crystal & space group & functional & result \\
\hline
AlAgLaSi$_2$ & #107 & HSE06 & cell volume V (Z = 2) 200.3 Å³; volume per atom 20.03 Å³ \\
CuFeYGe$_2$ & #119 & r2SCAN & unit cell volume (10 atoms) 167.9 Å³; volume per atom 16.79 Å³ \\
Ga4Al5 & Cmmm & r2SCAN & unit-cell volume 304.7 Å³; number of atoms in the cell 18 \\
CsGdCdTe3 & Cmcm & PBE & volume of the conventional unit cell (24 atoms) 952.3 Å³; volume per atom 39.68 Å³ \\
TaNbB4 & Pmmm & PBEsol & volume of the conventional unit cell 54.38 Å³; number of formula units Z 1 \\
RbIBr$_6$ & #2 & r2SCAN & conventional cell volume (8 atoms) 310.4 Å³ \\
InAcGe & #74 & r2SCAN & unit cell volume (Z = 4) 346.9 Å³ \\
Ga$_2$V$_6$C & #139 & PBEsol & cell volume V (18 atoms) 224.9 Å³ \\
CdSrK$_2$Sb$_2$ & #26 & r2SCAN & volume of the conventional unit cell (Z = 2) 406.4 Å³ \\
L10 GaTi & - & PBEsol & volume of the unit cell (2 atoms) 30.16 Å³; volume per atom 15.08 Å³ \\
Ti2AlC MAX phase & P63/mmc & PBEsol & unit cell volume 109.0 Å³; number of formula units Z 2 \\
Zr$_5$U$_4$C$_9$ & #162 & r2SCAN & volume of the conventional unit cell (Z = 2) 509.0 Å³ \\
TaSBr & #216 & r2SCAN & unit cell volume 1087 Å³; number of formula units Z 16 \\
Pb$_4$Fe & #124 & rVV10 & unit cell volume 283.3 Å³; number of formula units Z 2 \\
BeMg2O3 & Imm2 & r2SCAN+D3(BJ)-ATM & cell volume V 119.3 Å³; number of atoms in the cell 12 \\
LuMoO4 & C2/c & r2SCAN & cell volume V (24 atoms) 282.7 Å³; volume per atom 11.78 Å³ \\
SiSn & #91 & PET-OMAD-S (machine-learned potential) & unit-cell volume 213.3 Å³; number of atoms in the cell 8 \\
half-Heusler PtMgSb & #216 & r2SCAN & unit cell volume 248.9 Å³; number of formula units Z 4 \\
Zn$_7$S$_3$Se$_4$ & #44 & Stillinger-Weber (force field) & conventional cell volume 603.2 Å³; number of atoms in the cell 28 \\
Au$_2$Mn$_2$O$_5$ & #2 & r2SCAN+U & unit cell volume 222.5 Å³; number of atoms in the cell 18 \\
Ca3SiSe & P3m1 & PET-OMat-S (machine-learned potential) & cell volume 145.2 Å³; number of formula units Z 1 \\
Al$_4$PdLaGe$_2$ & #166 & HSE12 & unit cell volume (hexagonal axes, 24 atoms) 488.5 Å³ \\
NiZnTe2 & R3m & LDA & unit-cell volume (hexagonal axes, 12 atoms) 287.7 Å³ \\
Ba2CdWO6 & I4/m & r2SCAN & volume of the conventional unit cell (Z = 2) 294.0 Å³; volume per atom 14.70 Å³ \\